Computed values

Task: estimate the r²SCAN result for V2PtN (P63/mmc).
Answer: energy above the ground-state hull 71 meV atom⁻¹, cohesive energy 5.90 eV/atom, density of states at the Fermi level 0.64 per eV per atom, band value of the electronic specific heat coefficient 6.04 mJ/(mol K²), mass density 11.14 g/cm3 and formation energy with SOC -0.944 eV/atom

Task: estimate the r²SCAN result for intermetallic Mg5WRh6 (Immm, no. 71).
Answer: energy above the ground-state hull 0.0 meV atom⁻¹, cohesive energy 4.60 eV/atom, density of states at the Fermi level 0.35 per eV per atom, band value of the electronic specific heat coefficient 9.7 mJ/(mol K²), mass density 8.65 g/cm3 and formation energy with SOC -0.503 eV/atom

Q: What does r2SCAN+rVV10 give for La2YMgTe5 (lanthanum yttrium magnesium telluride) (Cmc21, no. 36)?
A: The energy above the ground-state hull is 38 meV atom⁻¹, the cohesive energy is 4.61 eV/atom, the density of states at the Fermi level is 0.32 per eV per atom, the band value of the electronic specific heat coefficient is 6.75 mJ/(mol K²), the mass density is 6.02 g/cm3 and the formation energy with SOC is -1.590 eV/atom.

Q: What does r²SCAN give for Y5Al2Te (I4/mcm)?
A: The energy above the ground-state hull is 44 meV atom⁻¹, the cohesive energy is 4.38 eV/atom, the density of states at the Fermi level is 0.86 per eV per atom, the band value of the electronic specific heat coefficient is 16.16 mJ/(mol K²), the mass density is 4.77 g/cm3 and the formation energy with SOC is -0.620 eV/atom.